| compound | symmetry | case | functional | result |
|---|---|---|---|---|
| CuCa2BaF8 | P-1 | - | r²SCAN+U | formation energy from the elements -3.58 eV atom⁻¹ |
| CuHg2BSe4 | I-4 | at 300 K | r2SCAN | frequency at which the normalised accumulated lattice thermal conductivity for 100 nm crystallites reaches 50% 33 1/cm; frequency at which the normalised accumulated lattice thermal conductivity for 100 nm crystallites reaches 90% 102 1/cm |